Simulation summary

With DFT-PBEsol, we obtain for BaRuPtO6 (P-31c) a volume of the conventional unit cell (Z = 2) of 267.1 Å³ and a volume per atom of 14.84 Å³.

Calculations on Ru3Tc (#194) with DFT (r2SCAN) yield a volume of the conventional unit cell (8 atoms) of 109.1 Å³.